DFT results

According to r²SCAN, Y5Pd2Pt (I4/mcm) has an electric field gradient Vzz at Pd of 11.8 ×10²¹ V/m², a η of the EFG at Pd of 0.25, a Pd quadrupolar coupling constant CQ (absolute value) of 189 MHz and a highest nuclear quadrupole resonance frequency of palladium of 55.9 MHz.
At the r²SCAN level, CoRuP4 (P2/m) shows an unscreened Drude ħω_p of 2.19 eV, a smallest eigenvalue of the unscreened plasma frequency tensor of 1.56 eV, a lowest volume plasmon energy Ep of 22.81 eV, a threshold photon energy ħω_ib for interband absorption of 0.52 eV, a solar absorptance of an opaque sample of 58 % and a fraction of daylight transmitted by a 10-nm-thick film of 30 %.